vdW-DF-C09 run on RuO4 (ruthenium tetroxide) (I-42m) finished: unit cell volume (Z = 2) = 146.0 Å³
r2SCAN meta-GGA run on Ta6Al7 (R-3m) finished: unit cell volume (hexagonal axes, 39 atoms) = 626.4 Å³
DFT (PBE) run on PbBi (P4/mmm) finished: unit cell volume (Z = 1) = 64.57 Å³, volume per atom = 32.28 Å³
DFT (PBE) run on cubic BaFeO3 (Pm-3m) finished: unit cell volume (5 atoms) = 62.35 Å³